Computed values

Cd3HgSTe3 in Pmm2 by PBEsol => unit-cell volume 253.6 Å³, number of atoms in the cell 8, volume per atom 31.70 Å³
Nb2SeS3 in P-3m1 by PBEsol => cell volume V (12 atoms) 230.6 Å³
MoTa5 in C2/m by EAM (force field) => unit cell volume 210.6 Å³, number of atoms in the cell 12
Pd3Ag2AuO6 in P2/m by LDA => unit cell volume 156.4 Å³, number of atoms in the cell 12, volume per atom 13.03 Å³
GeSi2 in Cm by PET-MAD-S 1.6 (machine-learned potential) => unit cell volume (Z = 8) 502.9 Å³
Ni2SbSc in P6_3/mmc by SevenNet-l3i5 (machine-learned potential) => unit-cell volume 127.0 Å³, number of formula units Z 2
Nb2S5 in Pmmn by LDA => unit cell volume 342.9 Å³, number of formula units Z 2
LiPt in P-6m2 by r2SCAN+rVV10 => volume of the conventional unit cell (Z = 1) 26.88 Å³
La3NSe3 in C2/m by r2SCAN+rVV10 => cell volume V (28 atoms) 761.6 Å³
HfRuGe in P-62m by PBE => unit cell volume 148.4 Å³, number of atoms in the cell 9
aluminum phosphide in P6_3/mmc by PBEsol => unit-cell volume 77.67 Å³, number of formula units Z 2
Heusler GeMnPd2 in Fm-3m by PBEsol => unit cell volume (16 atoms) 229.2 Å³
GeIr in Pnma by r2SCAN => unit-cell volume 125.5 Å³, number of atoms in the cell 8
LaPSY in R3m by PBEsol => cell volume V (hexagonal axes, Z = 3) 280.1 Å³
RbNaAg2Se2 in P-3m1 by PET-MAD-S 1.6 (machine-learned potential) => unit-cell volume (6 atoms) 155.0 Å³
Ag2FrKTe2 in P-3m1 by PBEsol => unit cell volume 203.4 Å³, number of atoms in the cell 6
lithium nickel oxide in Cc by r2SCAN => unit-cell volume (Z = 4) 134.6 Å³
Ga2NiRhSr in I-4m2 by PBEsol => unit cell volume 181.2 Å³, number of atoms in the cell 10
CrI6InRb2 in P-1 by r2SCAN => cell volume (Z = 2) 831.4 Å³
LuMgNO in P4/mmm by r2SCAN+rVV10 => volume of the unit cell (4 atoms) 47.12 Å³
AlB3NP3 in Pm by BEEF-vdW => unit cell volume 96.50 Å³, number of formula units Z 1
RbLiSiP2 in P21/c by r2SCAN+rVV10 => cell volume V (Z = 4) 445.2 Å³
PdSb2U in P4/nmm by SevenNet-l3i5 (machine-learned potential) => unit cell volume 184.0 Å³, number of atoms in the cell 8
Br2ILa in Cmc2_1 by HSE06+D3(BJ) => volume of the unit cell 521.3 Å³, number of atoms in the cell 16, volume per atom 32.58 Å³